DFT results

tetragonal Ga8CoMg2 (P4/mmm) was studied in DFT (r2SCAN), where its interband contribution to ε_2 at 3 eV equals 15 and its interband contribution to ε_2 at 5 eV equals 4.1.
Within DFT (r2SCAN), tetragonal AlCu4 (I4/m) is found to have an interband contribution to ε_2 at 3 eV of 12 and an interband contribution to ε_2 at 5 eV of 5.8.
hexagonal ZnNiTi (P-62m) was studied in DFT (r2SCAN), where its interband contribution to ε_2 at 0.5 eV equals 99, its interband contribution to ε_2 at 0.75 eV equals 42, its interband contribution to ε_2 at 1 eV equals 26, its interband contribution to ε_2 at 1.25 eV equals 26, its interband contribution to ε_2 at 1.5 eV equals 27 and its interband contribution to ε_2 at 2 eV equals 28.
Within DFT (r2SCAN), cubic IrCoNbMg (F-43m) is found to have an interband contribution to ε_2 at 0.5 eV of 43, an interband contribution to ε_2 at 0.75 eV of 36, an interband contribution to ε_2 at 1 eV of 25, an interband contribution to ε_2 at 1.25 eV of 16, an interband contribution to ε_2 at 1.5 eV of 20 and an interband contribution to ε_2 at 2 eV of 23.
Sc3Ir5Si2 (P4/mbm) was studied in DFT (r2SCAN), where its interband contribution to ε_2 at 3 eV equals 16 and its interband contribution to ε_2 at 5 eV equals 13.
Within DFT (r2SCAN), trigonal ZrScN (P3m1) is found to have an interband contribution to ε_2 at 0.5 eV of 16, an interband contribution to ε_2 at 0.75 eV of 18, an interband contribution to ε_2 at 1 eV of 21, an interband contribution to ε_2 at 1.25 eV of 35, an interband contribution to ε_2 at 1.5 eV of 13 and an interband contribution to ε_2 at 2 eV of 13.
monoclinic Ir3Ru2 (C2/c) was studied in DFT (r2SCAN), where its interband contribution to ε_2 at 3 eV equals 29 and its interband contribution to ε_2 at 5 eV equals 8.2.
orthorhombic Hf4SiN2 (Cmcm) was studied in DFT (r2SCAN), where its interband contribution to ε_2 at 3 eV equals 11 and its interband contribution to ε_2 at 5 eV equals 8.0.
tetragonal Ir4Mg2Sc2B (I4/mmm) was studied in DFT (r2SCAN), where its interband contribution to ε_2 at 3 eV equals 18 and its interband contribution to ε_2 at 5 eV equals 10.
Within DFT (r2SCAN), orthorhombic Sn4Cu4Ho3 (Immm) is found to have an interband contribution to ε_2 at 0.5 eV of 33, an interband contribution to ε_2 at 0.75 eV of 23, an interband contribution to ε_2 at 1 eV of 18, an interband contribution to ε_2 at 1.25 eV of 16, an interband contribution to ε_2 at 1.5 eV of 24 and an interband contribution to ε_2 at 2 eV of 17.
tetragonal Ga3AuAg4Sr2 (P-4m2) was studied in DFT (r2SCAN), where its interband contribution to ε_2 at 3 eV equals 4.5 and its interband contribution to ε_2 at 5 eV equals 4.6.
Within DFT (r2SCAN), cubic Ni4LaSr (F-43m) is found to have an interband contribution to ε_2 at 0.5 eV of 32, an interband contribution to ε_2 at 0.75 eV of 39, an interband contribution to ε_2 at 1 eV of 66, an interband contribution to ε_2 at 1.25 eV of 41, an interband contribution to ε_2 at 1.5 eV of 32 and an interband contribution to ε_2 at 2 eV of 19.
tetragonal Ir3RhZr2Si4 (P-4m2) was studied in DFT (r2SCAN), where its interband contribution to ε_2 at 3 eV equals 14 and its interband contribution to ε_2 at 5 eV equals 10.
Within DFT (r2SCAN), tetragonal Cu2BaSi2 (I4/mmm) is found to have an interband contribution to ε_2 at 3 eV of 11 and an interband contribution to ε_2 at 5 eV of 7.1.
monoclinic Cu2Pd3Y2 (C2/m) was studied in DFT (r2SCAN), where its interband contribution to ε_2 at 3 eV equals 12 and its interband contribution to ε_2 at 5 eV equals 6.3.
Mg5Ag (Cm) was studied in DFT (r2SCAN), where its interband contribution to ε_2 at 0.5 eV equals 48, its interband contribution to ε_2 at 0.75 eV equals 25, its interband contribution to ε_2 at 1 eV equals 66, its interband contribution to ε_2 at 1.25 eV equals 84, its interband contribution to ε_2 at 1.5 eV equals 44 and its interband contribution to ε_2 at 2 eV equals 13.